DFT results

Al$_4$ZnAs$_4$Se [R3m], T = 600 K by r²SCAN → third- to second-order force ratio F$_3$/F$_2$ in percent at classical thermal displacements 23, 100 × τ$_{4ph}$⁻¹/τ$_{total}$⁻¹ for heat-carrying modes 20, Wigner coherence term as a percentage of total κ$_L$ 1
TbS [Fm-3m], at 600 K by r²SCAN → third- to second-order force ratio F$_3$/F$_2$ in percent at classical thermal displacements 24, 100 × τ$_{4ph}$⁻¹/τ$_{total}$⁻¹ for heat-carrying modes 48, Wigner coherence term as a percentage of total κ$_L$ 1
A7 phosphorus, T = 300 K by r²SCAN+rVV10 → third- to second-order force ratio F$_3$/F$_2$ in percent at classical thermal displacements 16, 100 × τ$_{4ph}$⁻¹/τ$_{total}$⁻¹ for heat-carrying modes 7, Wigner coherence term as a percentage of total κ$_L$ 1
gallium(III) sulfide [I4$_1$md], T = 300 K by r²SCAN+rVV10 → third- to second-order force ratio F$_3$/F$_2$ in percent at classical thermal displacements 18, 100 × τ$_{4ph}$⁻¹/τ$_{total}$⁻¹ for heat-carrying modes 21, Wigner coherence term as a percentage of total κ$_L$ 2
schafarzikite-type MgSb$_2$O$_4$, T = 300 K by r²SCAN → third- to second-order force ratio F$_3$/F$_2$ in percent at classical thermal displacements 16, 100 × τ$_{4ph}$⁻¹/τ$_{total}$⁻¹ for heat-carrying modes 14, Wigner coherence term as a percentage of total κ$_L$ 6
barium magnesium rhodium oxide (Ba$_3$MgRh$_2$O$_9$) [P6$_3$/mmc], T = 300 K by r²SCAN → third- to second-order force ratio F$_3$/F$_2$ in percent at classical thermal displacements 16, 100 × τ$_{4ph}$⁻¹/τ$_{total}$⁻¹ for heat-carrying modes 7, Wigner coherence term as a percentage of total κ$_L$ 9
AlGaSrSe4 [P4/nbm], absolute temperature 300 K by r²SCAN+rVV10 → third- to second-order force ratio F$_3$/F$_2$ in percent at classical thermal displacements 17, 100 × τ$_{4ph}$⁻¹/τ$_{total}$⁻¹ for heat-carrying modes 8, Wigner coherence term as a percentage of total κ$_L$ 4
wurtzite cadmium oxide, T = 300 K by r²SCAN → third- to second-order force ratio F$_3$/F$_2$ in percent at classical thermal displacements 26, 100 × τ$_{4ph}$⁻¹/τ$_{total}$⁻¹ for heat-carrying modes 18, Wigner coherence term as a percentage of total κ$_L$ 1
Zr2O(AsO4)2 [C2/m], at 600 K by r²SCAN → third- to second-order force ratio F$_3$/F$_2$ in percent at classical thermal displacements 21, 100 × τ$_{4ph}$⁻¹/τ$_{total}$⁻¹ for heat-carrying modes 36, Wigner coherence term as a percentage of total κ$_L$ 39
lithium strontium tin sulfide (Li$_2$SrSnS$_4$) [I-42m], T = 300 K by r²SCAN → third- to second-order force ratio F$_3$/F$_2$ in percent at classical thermal displacements 19, 100 × τ$_{4ph}$⁻¹/τ$_{total}$⁻¹ for heat-carrying modes 9, Wigner coherence term as a percentage of total κ$_L$ 7
silver nickel rhodium fluoride (Ag$_2$NiRhF$_8$) [P2/m], T = 300 K by r²SCAN+U → third- to second-order force ratio F$_3$/F$_2$ in percent at classical thermal displacements 21, 100 × τ$_{4ph}$⁻¹/τ$_{total}$⁻¹ for heat-carrying modes 22, Wigner coherence term as a percentage of total κ$_L$ 26
calcium lanthanum selenide (CaLa$_2$Se$_4$) [I-42d], T = 600 K by r²SCAN+rVV10 → third- to second-order force ratio F$_3$/F$_2$ in percent at classical thermal displacements 23, 100 × τ$_{4ph}$⁻¹/τ$_{total}$⁻¹ for heat-carrying modes 15, Wigner coherence term as a percentage of total κ$_L$ 32